First-principles data

| Formula | Space group | Theory | Remark | Result |
|---|---|---|---|---|
| SnZn4Sr2Ge3 | P-4m2 | DFT-r2SCAN | - | conventional cell volume 211.7 Å³; number of formula units Z 1; volume per atom 21.17 Å³ |
| elpasolite AlLiK2H6 | - | DFT-PBE | - | conventional cell volume 480.4 Å³; number of atoms in the cell 40; volume per atom 12.01 Å³ |
| SnHf2N MAX phase | P63/mmc | DFT (LDA) | - | conventional cell volume 127.1 Å³; number of atoms in the cell 8 |
| Sr5In5Si | P-6m2 | DFT-r2SCAN | - | conventional cell volume 350.8 Å³; number of atoms in the cell 11 |
| GeSi2O6 | I212121 | DFT-r2SCAN | - | conventional cell volume (36 atoms) 543.6 Å³; volume per atom 15.10 Å³ |
| kesterite ZnCu2SiS4 | - | DFT-r2SCAN | - | conventional cell volume (16 atoms) 286.7 Å³ |
| CoVSi | P21/m | DFT-r2SCAN | - | conventional cell volume 213.8 Å³; number of atoms in the cell 18 |
| Al2PtNi2Ca | Cmmm | DFT-r2SCAN | - | conventional cell volume (12 atoms) 188.1 Å³ |
| TaMo | Cmmm | SevenNet-0 (machine-learned potential) | - | conventional cell volume (4 atoms) 67.89 Å³ |
| In2CaTe4 | I4/m | r²SCAN+rVV10 | - | conventional cell volume 506.9 Å³; number of formula units Z 2; volume per atom 36.21 Å³ |
| LaB2C2 | P4/mbm | r²SCAN+rVV10 | - | conventional cell volume (Z = 2) 115.5 Å³ |
| Zn3Cd2S4Se | I-4m2 | DFT-PBEsol | - | conventional cell volume (20 atoms) 437.0 Å³; volume per atom 21.85 Å³ |
| Sn3GeSe8 | P-3m1 | PET-OMat-S+D3(BJ) (machine-learned potential) | - | conventional cell volume 293.6 Å³; number of atoms in the cell 12; volume per atom 24.47 Å³ |
| GdTbCl6 | C2 | r²SCAN+rVV10 | - | conventional cell volume 488.5 Å³; number of atoms in the cell 16; volume per atom 30.53 Å³ |
| Au5HBr4 | I4/mmm | rVV10 | - | conventional cell volume 549.3 Å³; number of atoms in the cell 20; volume per atom 27.46 Å³ |
| HgKSb | P63/mmc | DFT-r2SCAN | - | conventional cell volume (6 atoms) 208.0 Å³; volume per atom 34.66 Å³ |
| Al3IrHf3Si2 | P-62m | rVV10 | - | conventional cell volume (Z = 1) 151.8 Å³ |
| V2NbC2 | R-3m | OFR2 | - | conventional cell volume (hexagonal axes, Z = 3) 165.6 Å³ |
| AlIn2P3 | P-3m1 | DFT-PBEsol | - | conventional cell volume 226.3 Å³; number of atoms in the cell 12; volume per atom 18.86 Å³ |
| Mg2CdZnO4 | P4/mmm | PET-MAD-S 1.6 (machine-learned potential) | - | conventional cell volume 84.99 Å³; number of formula units Z 1; volume per atom 10.62 Å³ |
| Al5SiS4 | I4/m | HISS | doubtful: this method may have relaxed the cell to another structure than the given one | conventional cell volume (20 atoms) 368.0 Å³ |
| Cs2PtS2 | Immm | MACE-MPA-0+D3(BJ) (machine-learned potential) | - | conventional cell volume (10 atoms) 283.9 Å³ |
| Mn11Pb8 | Pnma | DFT-r2SCAN | - | conventional cell volume (Z = 4) 1608 Å³ |
| RbK5Br6 | C2/m | DFT-PBEsol | - | conventional cell volume (Z = 2) 858.1 Å³ |